Computed values

Within r²SCAN, AgCuOS in P21/m is found to have a volume of 15.2 Å³ per atom.